First-principles data

[r²SCAN] Hf2Ag [I4/mmm]: incompressibility = 121 GPa
[MACE-MPA-0 (machine-learned potential)] Al3PdSr [I4mm, tetragonal]: incompressibility = 63 GPa
[r2SCAN+U] Co2ZnO4 [Imma, orthorhombic], treated as non-magnetic: incompressibility = 193 GPa
[r2SCAN+rVV10] langasite-type TaGa3Ca3Si2O14: incompressibility = 117 GPa
[rVV10] V8Te3Se [I4mm, tetragonal]: incompressibility = 64 GPa
[r²SCAN] NaH3Se2O6 [P21/c, monoclinic]: incompressibility = 21 GPa
[r²SCAN] Ba7Al(BO3)6 [R-3]: incompressibility = 69 GPa
[r²SCAN] Ir2RuV [P4/mmm, tetragonal]: incompressibility = 334 GPa